DFT results

## monoclinic In$_4$Te$_7$Se$_3$ (P2/m)
r2SCAN+rVV10 results
total moment μ$_{tot}$: 0.00 μB per formula unit

## monoclinic Sr$_3$CoNbN$_4$ (P2$_1$/c)
r²SCAN results
total moment μ$_{tot}$: 0.00 μB per formula unit

## monoclinic Na$_3$LiNiRuO$_6$ (C2)
r2SCAN+U results
total moment μ$_{tot}$: 0.00 μB per formula unit

## HfFeCo3Ni3 (P4mm)
GGA-PBEsol results
remark: another spin order may be lower
total moment μ$_{tot}$: 7.78 μB per formula unit

## tetragonal Fe$_5$Co$_2$Pt$_2$Ni (P4/mmm)
LDA results
remark: another spin order may be lower
total moment μ$_{tot}$: 18.07 μB per formula unit

## AsBa3Br3 (Pm-3m)
r2SCAN+rVV10 results
total moment μ$_{tot}$: 0.00 μB per formula unit

## CsBiOSe (P4/nmm)
HSE results
total moment μ$_{tot}$: 0.00 μB per formula unit

## rhombohedral Y$_3$MoO$_6$ (R-3)
r2SCAN+U results
total moment μ$_{tot}$: 0.00 μB per formula unit

## D03 Cr$_3$Al (Fm-3m)
GGA-PBE results
remark: doubtful
total moment μ$_{tot}$: 2.92 μB per formula unit

## monoclinic LiAl(SO$_4$)$_2$ (Cm)
PBE0 results
total moment μ$_{tot}$: 0.00 μB per formula unit

## monoclinic Cu$_2$Ru$_3$O$_8$ (C2/m)
LDA results
remark: other calculations of this phase find no net moment
total moment μ$_{tot}$: 1.05 μB per formula unit

## cubic MnGa (P2$_1$3)
LDA results
remark: another spin order may be lower
total moment μ$_{tot}$: 2.5 μB per formula unit

## monoclinic Ni$_9$Cu$_2$Ag (C2/m)
LDA results
remark: another spin order may be lower
total moment μ$_{tot}$: 4.58 μB per formula unit

## rhombohedral LiZn$_2$ScS$_4$ (R-3m)
r²SCAN results
total moment μ$_{tot}$: 0.00 μB per formula unit

## orthorhombic PuPd (Pnma)
r²SCAN results
total moment μ$_{tot}$: 5.52 μB per formula unit

## tetragonal ScZr$_2$Nb (P4/mmm)
r²SCAN results
total moment μ$_{tot}$: 0.00 μB per formula unit